VNi3Se4 in P-42m by HSE06 hybrid DFT => volume of the unit cell 151.1 Å³, number of formula units Z 1
L10 CoNi in P4/mmm by MEAM (force field) => volume of the unit cell 22.03 Å³, number of atoms in the cell 2